Task: estimate the DFT (r2SCAN) result for Ag$_6$Au$_5$Zn (space group C2/m, No. 12).
Answer: states at the Fermi level 0.28 per eV per atom

Task: estimate the vdW-DF3-opt2 result for Cs$_2$HgGeCl$_6$ (space group Fm-3m, No. 225).
Answer: lowest optical phonon at the zone centre (negative if imaginary) 29.65 cm⁻¹

Q: What does DFT (r2SCAN) give for Pt$_7$InGe$_2$Bi$_2$ (space group I4/mmm, No. 139)?
A: The energy of formation is -0.36 eV/atom.

Q: What does DFT (r2SCAN) give for YPd$_3$Au$_4$ (space group Immm, No. 71)?
A: The field gradient Vzz (Y) is -2.25 ×10²¹ V/m² and the field gradient's asymmetry (Y) is 0.49.